{"compound": "monoclinic GeCN2O", "space_group": "Cc, No. 9", "method": "SevenNet-l3i5 (machine-learned potential)", "volume of the conventional unit cell (Z = 4) [Å³]": 200.3}